Crystal  Symmetry  Functional  Result
tetragonal AlPd₂Pt  P4/mmm  rev-vdW-DF2  single-crystal elastic constant C13 164.5 GPa; single-crystal elastic constant C33 257.7 GPa; single-crystal elastic constant C44 99.27 GPa; Hill-averaged Poisson ratio 0.338; polycrystalline longitudinal elastic wave velocity vl 4.859 km s⁻¹; transverse sound velocity vt of the polycrystalline aggregate 2.406 km s⁻¹
tetragonal La₂Ni₃P₄  P-4m2  DFT (r2SCAN)  CIE L* 72; redness (a*) 2; b* coordinate in CIELAB colour space 2; CIELAB chroma C* 3